DFT results

Compound  Symmetry  Method  Electronic density of states N(E$_{F}$) with SO coupling [per eV per atom]
PdIr5S8  F-43m  r2SCAN  0.47